Compound & Symmetry & Theory & Volume of the conventional unit cell (hexagonal axes) [Å³] & Number of formula units Z & Volume per atom [Å³] \\
\hline
BaHAt & R$\bar{3}$m, No. 166 & r2SCAN+rVV10 & 658.3 & 6 & 36.57 \\